Task: estimate the r2SCAN+U result for a configurationally random alloy of GdTixGa1−xO3 (x = 0.75) (Pnma, #62).
Answer: formation enthalpy -3.4 eV atom⁻¹

Q: What does r2SCAN+U give for Sr2Ti2O5 (Pbam, #55)?
A: The g(EF) is 0.011 per eV per atom.